Simulation summary

| Compound | Space group | System | experiment | Theory | Result |
|---|---|---|---|---|---|
| K4ZnP2 | No. 166 | - | - | GGA-PBEsol | lowest zone-centre optic mode frequency (negative when imaginary) 52.09 cm⁻¹; orientation-averaged linear thermal expansion coefficient αL(300 K) 25.94 ppm/K; CTE perpendicular to c at room temperature 33.45 ppm/K; linear expansion coefficient α∥c at room temperature 10.91 ppm/K; Grüneisen constant γ at room temperature 1.198; constant-pressure heat capacity (Cp) at room temperature 171.64 J/(mol K) |
| Lu | No. 194 | at 1 GPa | Lu (P63/mmc) at ambient pressure: heat capacity = 26.78 J/(mol K) (298.15 K); Lu (hcp, P63/mmc) at ambient pressure: linear thermal expansion coefficient = 9.9 10⁻⁶/K (298 K), Grüneisen parameter = 1.15, standard entropy = 50.96 J/(mol K) (298.15 K) | GGA-PBEsol | lowest zone-centre optic mode frequency (negative when imaginary) 75.09 cm⁻¹; orientation-averaged linear thermal expansion coefficient αL(300 K) 7.974 ppm/K; Grüneisen constant γ at room temperature 0.825; constant-pressure heat capacity (Cp) at room temperature 25.80 J/(mol K); 298.15 K entropy 49.60 J/(mol K) |
| aurostibite (AuSb2) | - | at 8 GPa | AuSb2 (Pa-3) at ambient pressure: heat capacity = 18.5 cal/(mol K) (298 K), standard entropy = 28.5 cal/(mol K) (298 K) | PET-OMAD-S (machine-learned potential) | lowest zone-centre optic mode frequency (negative when imaginary) 43.27 cm⁻¹; orientation-averaged linear thermal expansion coefficient αL(300 K) 7.126 ppm/K; Grüneisen constant γ at room temperature 1.496; constant-pressure heat capacity (Cp) at room temperature 72.99 J/(mol K); 298.15 K entropy 125.85 J/(mol K) |
| InGa3P4 | No. 115 | - | - | GGA-PBEsol | lowest zone-centre optic mode frequency (negative when imaginary) 66.16 cm⁻¹; orientation-averaged linear thermal expansion coefficient αL(300 K) 4.956 ppm/K; Grüneisen constant γ at room temperature 0.691; constant-pressure heat capacity (Cp) at room temperature 176.96 J/(mol K); 298.15 K entropy 222.72 J/(mol K) |